Simulation summary

## β-indium monochloride
DFT-PBE results
mass per unit volume: 3.98 g/cm3
decomposition energy ΔE_d (compound minus competing phases): -23 meV/atom
cohesive energy E_c: 2.74 eV per atom
experiment: density 4.18 g/cm³ (red, 298 K); InCl (P213): cohesive energy 2.95 eV per atom

## As2 Ca1 Mg2 (P-3m1)
r²SCAN+rVV10 results
mass per unit volume: 3.43 g/cm3
cohesive energy E_c: 3.53 eV per atom
experiment: density 3.4 g/cm³ (Al2CaSi2 type, X-ray density)

## cesium tetrabromopalladate (P4/mmm)
HSEsol results
theoretical energy gap: 2.91 eV

## Ge1 Mg1 Zr1 (Pnma), compare: mixture
PBEsol against the same mixture results
energy above the competing phase assemblage at the GGA-PBEsol level: 70 meV/atom

## wurtz-stannite Li2CdGeO4
DFT-r2SCAN results
off-diagonal fraction κ_OD/κ_L at 300 K (BTE, r2SCAN): 4 %
lattice thermal conductivity anisotropy κ_max/κ_min at 300 K (r2SCAN): 2.4
lattice thermal conductivity along the least conductive direction at 300 K (r2SCAN): 4.29 W/m-K
mode-averaged phonon linewidth normalized by frequency at 300 K with the r2SCAN meta-GGA: 1.7 %
maximum directional lattice thermal conductivity at 300 K from the Boltzmann transport equation with r2SCAN: 10.30 W/m-K
κ-weighted median phonon MFP (r2SCAN, BTE, 300 K): 63.4 nm

## Cu2 Ge2 Li5 (P-3m1)
r²SCAN+rVV10 results
width of the transparency window above the lowest plasmon: 0.00 eV
spectral width of the hyperbolic region: 0.00 eV
CIELAB chroma C*_ab: 38
L*: 79
CIELAB a*: 5
CIE b*: 38

## Pb2 Sb1 Te1 (P4/nmm)
DFT-r2SCAN results
net spin moment: 0.00 μ_B/atom

## CaPtGe (P213)
DFT-PBEsol results
electrical resistivity at 300 K: 39.4 μΩ cm

## Te (Pm-3m), at 1 GPa
DFT-PBEsol results
theoretical energy gap: 0.00 eV
experiment: Te (trigonal) at ambient pressure: band gap 0.33 eV (thermal gap)

## NBT (P21)
DFT-r2SCAN results
mass per unit volume: 5.95 g/cm3
cohesive energy E_c: 5.62 eV per atom
experiment: Na0.5Bi0.5TiO3 (alloy, rhombohedral perovskite, R3c): density 6.01 g/cm³ (ceramic, X-ray density, powder XRD Rietveld)

## Pt1 Sc1 (Pm-3m), in the unit cell of ScRu
DFT-r2SCAN results
theoretical energy gap: 0.00 eV
experiment: unstrained Pt1 Sc1 (CsCl type, Pm-3m): band gap 0 eV (a metal, no gap)

## YFeCoGe2 (I-4m2), (001) surface
RPBE results
hydrogen adsorption energy calculated with the RPBE functional: -0.26 eV
nitrogen adsorption energy calculated with the RPBE functional: -0.34 eV
RPBE adsorption energy difference E_ads(H) − E_ads(N): 0.08 eV

## Hg2 Th1 (P63/mmc)
DFT-r2SCAN results
mass per unit volume: 13.55 g/cm3
decomposition energy ΔE_d (compound minus competing phases): -57 meV/atom
cohesive energy E_c: 2.65 eV per atom
Fermi-level density of states: 0.26 per eV per atom

## rock-salt ZrC (Fm-3m), at 8 GPa
PET-OMAD-S (machine-learned potential) results
longitudinal acoustic velocity (polycrystalline average): 7.940 km/s
shear sound speed (polycrystalline): 4.672 km/s
Θ_D (elastic): 668.3 K
experiment: ZrC (Fm-3m) at ambient pressure: longitudinal speed of sound 8.24 km/s (298 K), Debye temperature 587 K (diffraction)

## LuNiCu4 (F-43m)
r²SCAN, from the optical spectrum results
Drude plasma frequency: 4.59 eV

## RbMnSe2 (I-4m2)
r²SCAN+rVV10 results
cell volume per atom: 27.7 A^3/atom